Computed values

- podlesnoite (BaCa₂(CO₃)₂F₂): r2SCAN relative change in cell parameter a (%) for a relative volume change of 1% 0.25, Δb/b (%) per 1% ΔV/V 0.54, % change in c per 1% change in cell volume 0.22
- cobalt boride (Co₃B) (Pnma): r2SCAN (remark: In frozen waves, with the same functional and other k-points, the mode nearest to the one at 370i cm⁻¹ lies at 170i, so that frequency is doubtful; In frozen waves, with the same functional and other k-points, the mode nearest to the one at 61 cm⁻¹ lies at 76, so that frequency is doubtful) relative change in cell parameter a (%) for a relative volume change of 1% 0.34, Δb/b (%) per 1% ΔV/V 0.30, % change in c per 1% change in cell volume 0.36
- ZnAlON (Pmc2₁): r2SCAN relative change in cell parameter a (%) for a relative volume change of 1% 0.33, Δb/b (%) per 1% ΔV/V 0.35, % change in c per 1% change in cell volume 0.32